Computed values

| Compound | Symmetry | Functional | Result |
|---|---|---|---|
| Y2FeB6 | Pbam | r2SCAN | cell volume V 370.8 Å³; number of formula units Z 4; volume per atom 10.30 Å³ |
| K2RhC6Sb2 | P-3m1 | r²SCAN+rVV10 | cell volume V (11 atoms) 197.9 Å³; volume per atom 17.99 Å³ |
| MnPtBe2 | Fm-3m | r2SCAN | cell volume V 176.6 Å³; number of formula units Z 4 |
| Sr24Ca7RhO32 | Pm | r2SCAN | cell volume V (Z = 1) 1048 Å³ |